Calculated properties

- monoclinic cesium copper telluride CsCuTe3 in C2/c: r2SCAN+rVV10 Te 5p electron count per atom (filled states) 4.4, barycentre of the filled part of the Te 5p band referenced to the valence band edge Ev -2.72 eV
- hexagonal palladium silver fluoride PdAg2F in P-6m2: DFT (r2SCAN) Pd 4d electron count per atom (filled states) 9.4, palladium 4d band centre (filled states only, Fermi level at zero) -1.92 eV, Ag 4d electron count per atom (filled states) 9.9, silver 4d band centre (filled states only, Fermi level at zero) -3.56 eV, F 2p electron count per atom (filled states) 5.7, fluorine 2p band centre (filled states only, Fermi level at zero) -4.48 eV